Simulation summary

Compound, Symmetry, Method, Remark, Result
SiO2-Al2O3-Y2O3 glass (molar ratio 72.6:21.7:5.7), -, DFT-r2SCAN, a learned potential made the glass, DC dielectric constant 6.803
Nb2Be17, "R-3m, #166", DFT-r2SCAN, -, average QTAIM charge of Nb 0.71 e